Simulation summary

Zn2AuNi3 in P4/mmm | PET-OMat-S (machine-learned potential) | modulus of rigidity (Hill average): 33.24 GPa | E_VRH: 92.97 GPa | second-order elastic constant C11: 154.2 GPa | second-order elastic constant C12: 151.7 GPa | second-order elastic constant C13: 148.6 GPa | second-order elastic constant C33: 170.6 GPa
CoPrGe2 in Cmcm, (131) facet | r2SCAN meta-GGA | surface energy σ: 1.11 J/m^2
GaZn2Pd5Ca2 in P4/mbm | r2SCAN meta-GGA | E_f: -0.67 eV per atom
HgMg4S5 in R3m, N_S center, site 3a at 0 0 0.15 | r2SCAN with HSE06 band edges (remark: further charges may be stable) | number of singly occupied orbitals in the 0 charge state: 1 | number of singly occupied orbitals in the -1 charge state: 0.00